compound & space group & system & theory & remark & result \\
\hline
amorphous Zr47Al31Hf11Y11 oxynitride with 12% N & - & - & r²SCAN+rVV10 & a learned potential made the glass & density ρ 5.42 g/cc \\
Tm6Ni2Hg & Immm & (1 1 0) slab, treated as non-magnetic & DFT (r2SCAN) & - & work function φ 3.43 eV \\